{"compound": "Ru2P2SeS", "space_group": "No. 2", "system": "P-1 configuration, 64% heteroatomic pairs", "method": "DFT-HSE06", "ΔE relative to the P-1 ordered structure (36% unlike pairs) [meV per atom]": 2.760}